DFT results

With DFT-r2SCAN, we obtain for orthorhombic CaAlAsO4 (Ccc2) a cell volume V of 786.8 Å³ and a number of atoms in the cell of 56.
With GFN1-xTB (tight binding), we obtain for monoclinic SnSi3CGe3 (Cm) a unit cell volume of 328.4 Å³ and a number of atoms in the cell of 16.